DFT results

Within PBE, Pd2In3 (space group P-3m1) is found to have a unit cell volume of 103.1 Å³ and a number of formula units Z of 1.
Rb2NaGdCl6 (space group P21/c) was studied in r2SCAN+rVV10, where its unit cell volume (20 atoms) equals 584.8 Å³.
B20 FeGe (space group No. 198) was studied in BEEF-vdW, where its unit cell volume equals 102.9 Å³ and its number of formula units Z equals 4.
HfZr<sub>5</sub>N<sub>5</sub> (space group No. 12) was studied in r2SCAN+SOC, where its unit cell volume (Z = 2) equals 287.8 Å³.
ThSnSe3 (space group P21/m) was studied in PBEsol, where its unit cell volume equals 271.6 Å³, its number of atoms in the cell equals 10 and its volume per atom equals 27.16 Å³.
ZrPd<sub>2</sub> (space group No. 71) was studied in r2SCAN+rVV10, where its unit cell volume (Z = 2) equals 101.7 Å³ and its volume per atom equals 16.95 Å³.
RhPtCuAl<sub>3</sub> (space group No. 47) was studied in PET-OMAD-S (machine-learned potential), where its unit cell volume (6 atoms) equals 95.39 Å³ and its volume per atom equals 15.90 Å³.
Within r2SCAN+rVV10, CoTaTe<sub>2</sub> (space group No. 14) is found to have a unit cell volume (16 atoms) of 365.4 Å³.
CdZnTe<sub>2</sub> (space group No. 156) was studied in PBEsol, where its unit cell volume equals 123.0 Å³, its number of formula units Z equals 1 and its volume per atom equals 30.75 Å³.
MoZnB<sub>4</sub> (space group No. 71) was studied in BEEF-vdW, where its unit cell volume (12 atoms) equals 107.5 Å³.
HfPtSi (space group No. 62) was studied in PBE, where its unit cell volume (12 atoms) equals 195.9 Å³.
Within r2SCAN, Li2CuVS4 (space group Pma2) is found to have a unit cell volume (Z = 2) of 374.4 Å³ and a volume per atom of 23.40 Å³.
Within r2SCAN, LuPtIn<sub>2</sub> (space group No. 63) is found to have a unit cell volume (Z = 4) of 342.4 Å³.
InAl<sub>2</sub>NSb<sub>2</sub> (space group No. 44) was studied in PBEsol, where its unit cell volume (12 atoms) equals 277.4 Å³ and its volume per atom equals 23.11 Å³.
Within PET-OMat-S (machine-learned potential), C54 TiSi2 (space group Fddd) is found to have a unit cell volume of 339.4 Å³ and a number of formula units Z of 8.
PoO<sub>2</sub> (space group No. 225) was studied in r2SCAN+rVV10, where its unit cell volume equals 160.8 Å³ and its number of atoms in the cell equals 12.